formula, symmetry, system, theory, result, observed
MgIr3B2, P6/mmm, -, DFT-r2SCAN, calculated density 13.44 g cm⁻³; energy above the lowest-energy combination of other phases 4 meV/atom; energy of cohesion 6.33 eV/atom; total density of states (TDOS) at E_F 0.17 per eV per atom, -
PdLi2NaH3, P4/mmm, -, DFT-PBEsol, calculated density 3.21 g cm⁻³; total density of states (TDOS) at E_F 0.06 per eV per atom, -
PaTh3O8, P4/mmm, -, DFT-r2SCAN, calculated density 10.12 g cm⁻³; energy of cohesion 8.00 eV/atom; total density of states (TDOS) at E_F 0.119 per eV per atom, -
arsenic(V) chloride, Pmmn, -, r2SCAN+D4, calculated density 2.48 g cm⁻³; energy above the lowest-energy combination of other phases 19 meV/atom, -
jacutingaite-type Pd2HgSe3, -, -, r2SCAN+rVV10, calculated density 8.71 g cm⁻³; energy above the lowest-energy combination of other phases -27 meV/atom; energy of cohesion 3.33 eV/atom; total density of states (TDOS) at E_F 0.14 per eV per atom, -
ScNbMoO7, R3, -, DFT-r2SCAN, calculated density 2.77 g cm⁻³; energy above the lowest-energy combination of other phases 83 meV/atom; energy of cohesion 6.37 eV/atom, -
2H-copper scandium oxide, P6_3/mmc, -, DFT-r2SCAN, calculated density 4.59 g cm⁻³; energy above the lowest-energy combination of other phases 8 meV/atom; energy of cohesion 5.99 eV/atom, -
PbBa2, Pnma, -, r2SCAN+rVV10, calculated density 6.06 g cm⁻³; energy above the lowest-energy combination of other phases -92 meV/atom; energy of cohesion 3.27 eV/atom, -
MoHgTe, Fmmm, -, r2SCAN+rVV10, calculated density 9.14 g cm⁻³; energy above the lowest-energy combination of other phases 12 meV/atom; energy of cohesion 3.24 eV/atom; total density of states (TDOS) at E_F 0.24 per eV per atom, -
ordered Mg0.5Cd0.5BeTe2, I-4, -, DFT-r2SCAN, calculated density 4.94 g cm⁻³; energy above the lowest-energy combination of other phases 30 meV/atom; energy of cohesion 3.04 eV/atom, -
LuScIr6B4, P6/mmm, -, DFT-r2SCAN, calculated density 15.09 g cm⁻³; energy of cohesion 7.02 eV/atom; total density of states (TDOS) at E_F 0.16 per eV per atom, -
sodium hexafluorostannate(IV), C2/m, non-spin-polarized, r2SCAN+U, calculated density 2.70 g cm⁻³, Na2SnF6 (tetragonal): density 3.64 g/cm³
Re3V, Pm-3n, -, DFT-r2SCAN, calculated density 17.46 g cm⁻³; energy above the lowest-energy combination of other phases 190 meV/atom; energy of cohesion 6.85 eV/atom; total density of states (TDOS) at E_F 0.99 per eV per atom, -
SnIrHf, P-62m, -, DFT-r2SCAN, calculated density 14.28 g cm⁻³; energy of cohesion 6.33 eV/atom; total density of states (TDOS) at E_F 0.17 per eV per atom, -
diniobium pentoxide, Cmm2, non-spin-polarized, DFT-r2SCAN, calculated density 4.50 g cm⁻³; energy of cohesion 6.74 eV/atom, "Nb2O5 (monoclinic): density 4.6 g/cm³; Nb2O5 (phase not stated): cohesive energy 6.85 eV per atom (atomization enthalpy at 298 K, from measured heats, thermochemical cycle)"
TiGa, Pm-3m, -, DFT-PBEsol, calculated density 6.372 g cm⁻³; average nearest-neighbour interatomic distance 2.710 Å; unit-cell parameter a 3.129 Å; average of the 8 shortest interatomic distances from the Ga site 2.710 Å, -